First-principles data

Si2N2O (Cmc21), C on N's site next to interstitial H | HSE06 hybrid DFT (remark: C_N–H_i(-2) is lower with its parts further apart) | net spin moment (charge -2) 0 μB
diamond cubic silicon (Fd-3m), substitutional palladium impurity | HSE06 hybrid DFT (remark: another spin is within 0.1 eV) | net spin moment (charge 0) 0 μB | net spin moment (charge -1) 3 μB
bixbyite In2O3 (Ia-3), Mg on In's site next to a vacancy of In | HSE06 hybrid DFT (remark: the host may rearrange around Mg_In–v_In(+1)) | net spin moment (charge +1) 3 μB
rutile stannic oxide, calcium-on-tin substitution | HSE06 hybrid DFT (remark: another spin is within 0.1 eV) | net spin moment (charge +1) 3 μB
wurtzite GaN (P63mc), Si on Ga's site next to interstitial N | HSE06 hybrid DFT | net spin moment (charge +2) 2 μB | net spin moment (charge +1) 1 μB | net spin moment (charge 0) 0 μB
α-aluminum oxide (R-3c), vacancy-hydrogen pair (V_Al–H_i) | HSE06 hybrid DFT (remark: the host may rearrange around v_Al–H_i(+1)) | net spin moment (charge +1) 1 μB
InGaZnO4 (P2/m), N on O's site next to interstitial H, an ordered alloy | HSE06 hybrid DFT | net spin moment (charge 0) 0 μB
zinc blende SiGe (F-43m), tin-vacancy pair (Sn_Ge–V_Si), an ordered alloy | HSE06 hybrid DFT | net spin moment (charge +1) 1 μB | net spin moment (charge -1) 1 μB | net spin moment (charge -2) 0 μB
HfO2 (Pca21), Mg on Hf's site next to Ti on Hf's site | HSE06 hybrid DFT | net spin moment (charge -2) 0 μB | net spin moment (charge -3) 1 μB
4H-silicon carbide, sulfur-carbon pair (S_C–C_i) | HSE06 hybrid DFT (remark: S_C–C_i(0) has rearranged away from the named sites) | net spin moment (charge 0) 0 μB
zinc blende boron nitride, oxygen-vacancy pair (O_N–V_N) | HSE06 hybrid DFT (remark: O_N–v_N can rearrange into a lower defect) | net spin moment (charge +2) 0 μB | net spin moment (charge 0) 0 μB
beta-Ga2O3 (C2/m), C on O's site next to Si on Ga's site | HSE06 hybrid DFT (remark: C_O–Si_Ga(+5) may not be converged) | net spin moment (charge +5) 0 μB
monoclinic zirconium dioxide, nitrogen-tantalum pair (N_O–Ta_Zr) | HSE06 hybrid DFT (remark: N_O–Ta_Zr(+8) may not be converged) | net spin moment (charge +8) 0 μB
HZO (Pc), silicon-vacancy pair (Si_Hf–V_Hf), an ordered alloy | HSE06 hybrid DFT (remark: Si_Hf–v_Hf(-4) may not be converged) | net spin moment (charge -4) 0 μB
β-silicon nitride, carbon-vacancy pair (C_N–V_N) | HSE06 hybrid DFT | net spin moment (charge +2) 0 μB | net spin moment (charge 0) 0 μB | net spin moment (charge -1) 1 μB | net spin moment (charge -2) 0 μB | net spin moment (charge -3) 1 μB
cubic Sc2O3 (Ia-3), Zr on Sc's site next to a vacancy of Sc | HSE06 hybrid DFT (remark: the host may rearrange around Zr_Sc–v_Sc(+1)) | net spin moment (charge +1) 1 μB